ZrS2 (space group No. 186) was studied in optB88-vdW, where its volume of the unit cell (6 atoms) equals 137.3 Å³ and its volume per atom equals 22.89 Å³.

Within PBEsol, zinc-blende BP (space group F-43m) is found to have a unit-cell volume of 92.21 Å³ and a number of formula units Z of 4.

Within r²SCAN+rVV10, KMgHF2 (space group No. 194) is found to have a volume of the unit cell (30 atoms) of 390.3 Å³ and a volume per atom of 13.01 Å³.

Within SCAN, SrLiBi (space group No. 194) is found to have a volume of the conventional unit cell of 176.4 Å³ and a number of formula units Z of 2.